We ran DFT-r2SCAN on a CsCd₃Sn₂(001) slab [C2/m, no. 12] and found that its ΔE_ads of undissociated H₂O at the r²SCAN level is -0.59 eV. We ran r²SCAN+rVV10 on the interface between Ni(001) and rock salt-type SrO(001) (remark: this method failed a lab check: a work of adhesion's change between two substrates) and found that its W_sep is 1.28 J/m^2, its Wad (capped at 2γ_metal) is 1.28 J/m^2 and its wetting angle θ is 124 °. We ran DFT-r2SCAN on Te incorporated on the Al site (TeAl) in Al₂₀La₂₀O₆₀ glass (site-averaged, EF at the VBM, chemical potentials from trigonal Te and fcc Al) (remark: the same calculation in HSE06 failed its lab check; a learned potential made the glass) and found that its formation energy for q = +3 is 2.93 eV, its formation energy for q = +2 is 4.22 eV, its formation energy for q = +1 is 4.56 eV and its formation energy for q = 0 is 7.35 eV. We ran r²SCAN+U on Mg₃Ge₃V₂O₁₂ [I2₁2₁2₁, no. 24] and found that its net magnetization is 0.00 Bohr magnetons per atom. When a double perovskite Ba₂CdTeO₆(110) slab (5.9 Å thick) is calculated with MACE-MPA-0 (machine-learned potential), the surface energy σ is 0.91 J/m^2. We ran DFT-r2SCAN on SnSiO₄ [Cmmm, no. 65] (at 15 GPa) and found that its lowest zone-center optical phonon frequency (negative if imaginary) is 107.1 cm^-1, its average κL at 300 K is 44.48 W/m·K and its direction-averaged lattice contribution to the thermal conductivity at 300 K with every element isotopically pure is 46.57 W/m·K. We ran HISS on ZrPt₂Se₄Te₂ [P3m1, no. 156] and found that its computed electronic band gap is 0.00 eV. We ran r²SCAN+U on InMoO₄ [Cmmm, no. 65] and found that its In 5s electron count per atom (filled states) is 0.5, its VBM-referenced center of mass of the occupied In 5s partial DOS is -6.05 eV, its In 5p electron count per atom (filled states) is 0.6, its VBM-referenced center of mass of the occupied In 5p partial DOS is -4.59 eV, its Mo 4d electron count per atom (filled states) is 3.4 and its VBM-referenced center of mass of the occupied Mo 4d partial DOS is -4.30 eV. When ScCrIr4Ga2 [P4/mmm] is calculated with DFT-r2SCAN, the mean Sc Bader volume is 9.0 Å³, the mean Cr Bader volume is 8.9 Å³, the mean Ir Bader volume is 19.0 Å³ and the mean Ga Bader volume is 10.8 Å³. When NbHfTaC₃ [Imm2, no. 44] is calculated with r²SCAN+SOC, the mean atomic volume is 11.5 Å³ per atom. When Hf₄GaPN₂ [P6̄m2, no. 187] is calculated with DFT-r2SCAN, the mean net atomic charge of Hf from Bader analysis is 1.70 e, the mean net atomic charge of Ga from Bader analysis is -1.16 e, the mean net atomic charge of P from Bader analysis is -1.65 e and the mean net atomic charge of N from Bader analysis is -2.00 e. When Ca₃PbSe₄ [R3̄m, no. 166] is calculated with r²SCAN+rVV10, the mean atomic volume is 26.7 Å³ per atom. When BaMnSe2 [P21/c] is calculated with r²SCAN+rVV10, the mean atomic volume is 30.9 Å³ per atom. We ran DFT-HSE06 on CaTi(BO₃)₂ [R3̄, no. 148] and found that its computed electronic band gap is 4.91 eV. We ran DFT-r2SCAN on TiFeRuRh [F4̄3m, no. 216] and found that its net magnetization is 1.19 Bohr magnetons per atom. When MnPdP [P-62m] (spins up-up-down) is calculated with AM05, the mean density of states in a window of roughly ±0.2 eV centred on EF is 0.607 states/eV per atom, the spin polarization near EF is -1.36 %, the largest local spin magnetic moment μ_spin is 3.024 Bohr magnetons and the relative total energy (ferromagnetic start = 0) is 7.357 meV per Mn atom. When K₃VS₄ [Pnma, no. 62] is calculated with r²SCAN and r²SCAN+rVV10, the ε∞ is 3.99, the vibrational part of the static dielectric constant is 3.98, the refractive index is 2.00, the birefringence is 0.054, the normal-incidence reflectivity from ε∞ is 0.111 and the electronic polarizability volume is 25.7 Å³ per formula unit. When Mg incorporated on the Al sublattice (MgAl) in Ba₂CaAl₂As₄ [C2/m, no. 12] (at the chemical potential limit most favorable to the defect) is calculated with r²SCAN+rVV10 with HSE06 band edges, the formation energy (charge 0, Fermi level at VBM) is 0.36 eV and the formation energy (charge -1, Fermi level at VBM) is 0.50 eV. We ran r²SCAN+rVV10 on Fm-3m TiC(100) on Fm-3m NaBr(100) (remark: this method failed a lab check: work of separation) and found that its W_sep is 0.322 J/m^2. We ran a search for hops corrected in HSE06 (with a learned potential, which alone relaxed some or all structures) on scheelite-type SrMoO4 [I41/a] and found that its HSE06-calculated migration energy Em of H_i along the easiest route is 0.346 eV. We ran TASK on PdGeS₄ [C2/m, no. 12] and found that its computed electronic band gap is 0.84 eV. We ran r²SCAN+U on trirutile CoSb₂O₆ and found that its me* in the ab plane is 0.30 mₑ and its conduction-band effective mass along c is 0.26 mₑ. When a H interstitial (Hᵢ) in CaY₂S₄ [Pnma, no. 62] is calculated with DFT-HSE06, the trap level Et − Ev (+/-) is 1.95 eV and the trap depth Ec − Et (+/-) is 0.51 eV. When CaGa2As2 [P63/mmc] (at 300 K) is calculated with DFT-r2SCAN, the percentage ratio of third-order to harmonic forces under classical thermal sampling is 18, the 100 × τ_4ph⁻¹/τ_total⁻¹ for heat-carrying modes is 7 and the wave-like tunneling share of κL in percent is 2.